{"compound": "monoclinic BaSrO4", "space_group": "C2/m, monoclinic", "system": "p-type conduction", "method": "HSE06 + spin-orbit coupling", "Seebeck coefficient (1e+18 cm⁻³ doping, 300 K) [μV K⁻¹]": 711, "Seebeck coefficient (1e+19 cm⁻³ doping, 300 K) [μV K⁻¹]": 512, "Seebeck coefficient (1e+20 cm⁻³ doping, 300 K) [μV K⁻¹]": 314, "Seebeck coefficient (1e+21 cm⁻³ doping, 300 K) [μV K⁻¹]": 124}